Calculated properties

crystal	symmetry	method	remark	result
Fe2 N1 Si3 V3	P6₃/mcm	PBEsol	-	volume of the conventional unit cell (Z = 2) 196.0 Å³
Cd1 Mg2 Te4 Zn1	R3m	r2SCAN	-	volume of the conventional unit cell (hexagonal axes) 788.0 Å³; number of atoms in the cell 24
Ga1 I6 In5	C2/m	r2SCAN+rVV10	-	volume of the conventional unit cell 949.9 Å³; number of atoms in the cell 24
defect stannite HgIn₂Te₄	-	HSE06	-	volume of the conventional unit cell 503.4 Å³; number of atoms in the cell 14
Cl1 Cs2 H1 O1	P2₁/m	HSE06	-	volume of the conventional unit cell 294.6 Å³; number of atoms in the cell 10; volume per atom 29.46 Å³
La2 Li1 Mg4 Pt1	Amm2	PBEsol	-	volume of the conventional unit cell (16 atoms) 381.2 Å³
CaB2O4	C2/c	r2SCAN	-	volume of the conventional unit cell (28 atoms) 306.6 Å³; volume per atom 10.95 Å³
Cl4 La3 Lu1 O4	I4mm	HSE06	-	volume of the conventional unit cell (24 atoms) 454.1 Å³
La1 Pd5	P6/mmm	MACE-MPA-0 (machine-learned potential)	-	volume of the conventional unit cell 114.9 Å³; number of formula units Z 1
C2 Hf1 Ta1	I4₁/amd	r2SCAN	-	volume of the conventional unit cell 187.4 Å³; number of atoms in the cell 16; volume per atom 11.71 Å³
C4 Hf1 Nb2 Ti1	C2/m	MACE-MPA-0 (machine-learned potential)	-	volume of the conventional unit cell 182.5 Å³; number of formula units Z 2
Bi1 H3	Ama2	r2SCAN+D3(BJ)	doubtful: it relaxed to a cell whose proportions differ from the given one's by over 8%	volume of the conventional unit cell 286.2 Å³; number of formula units Z 4
C1 Ga1 Mn2 Ni1	P4/mmm	r2SCAN	-	volume of the conventional unit cell (5 atoms) 58.25 Å³
Al1 Br2 I2 Na2 Pd5	I4/mmm	r2SCAN+rVV10	-	volume of the conventional unit cell (Z = 2) 546.0 Å³
scandium chloride (ScCl₃)	R3̄	revTPSS	it relaxed far from the starting structure	volume of the conventional unit cell (hexagonal axes, 24 atoms) 797.8 Å³
Al1 In1 N4 Sc2	Pmm2	PBEsol	-	volume of the conventional unit cell 87.33 Å³; number of atoms in the cell 8
AlTe	C2/m	PET-MAD-S 1.6+D3(BJ) (machine-learned potential)	-	volume of the conventional unit cell 758.1 Å³; number of formula units Z 12; volume per atom 31.59 Å³
LiCd2InTe3Se	Cm	HSE06	-	volume of the conventional unit cell 519.7 Å³; number of formula units Z 2; volume per atom 32.48 Å³
hcp scandium	-	r2SCAN	-	volume of the conventional unit cell (2 atoms) 49.82 Å³
Co2 Ir1 Ni1	P4/mmm	PBEsol	-	volume of the conventional unit cell 45.61 Å³; number of formula units Z 1
Ga4 Ge3 Sr1	P4/mmm	PBEsol	-	volume of the conventional unit cell (8 atoms) 168.8 Å³; volume per atom 21.10 Å³
Co3 Cu5	Im3̄m	EAM (force field)	-	volume of the conventional unit cell (Z = 2) 191.5 Å³
Li2ThSe3	R-3	rev-vdW-DF2	-	volume of the conventional unit cell (hexagonal axes, Z = 6) 862.2 Å³
Al3 Lu1	P6₃/mmc	MACE-MPA-0 (machine-learned potential)	-	volume of the conventional unit cell 149.5 Å³; number of formula units Z 2; volume per atom 18.69 Å³
Mn3In2Ga2Al2Te12	Pmm2	r2SCAN+rVV10	-	volume of the conventional unit cell (Z = 1) 682.1 Å³
Mg1 O4 Zn3	P3m1	MACE-MPA-0+D3(BJ) (machine-learned potential)	-	volume of the conventional unit cell (16 atoms) 193.2 Å³; volume per atom 12.08 Å³
O4 Ti1 Zr1	Cmmm	r2SCAN	-	volume of the conventional unit cell 139.9 Å³; number of atoms in the cell 12
Cu1 Mo1 Ti2	P4/mmm	PBEsol	-	volume of the conventional unit cell 58.77 Å³; number of formula units Z 1; volume per atom 14.69 Å³
YbVO4	I41/amd	r2SCAN	-	volume of the conventional unit cell 308.4 Å³; number of atoms in the cell 24
Cl18 La1 Nb6 Rb1	R3	r2SCAN+rVV10	-	volume of the conventional unit cell (hexagonal axes) 1949 Å³; number of atoms in the cell 78
C1 P3 Ti4	P3̄m1	r2SCAN	-	volume of the conventional unit cell 111.9 Å³; number of atoms in the cell 8; volume per atom 13.99 Å³
orpiment (arsenic(III) sulfide)	-	r2SCAN+D3(BJ)	-	volume of the conventional unit cell 472.2 Å³; number of formula units Z 4